Compound; Space group; Case; Functional; Result
mercury iodide (HgI); I4/mmm; -3% biaxial strain in the (001) plane; mBJ; calculated minimum direct band gap 2.359 eV
lanthanum scandium aluminum sulfide (La2ScAlS6); P21/c; -; DFT-r2SCAN; "electric field gradient Vzz at La -7.37 ×10²¹ V/m²; EFG asymmetry parameter η at the La site 0.16; La quadrupolar coupling magnitude 36.7 MHz; highest ν_NQR(La) 7.84 MHz; electric field gradient Vzz at Sc 1.76 ×10²¹ V/m²; EFG asymmetry parameter η at the Sc site 0.30"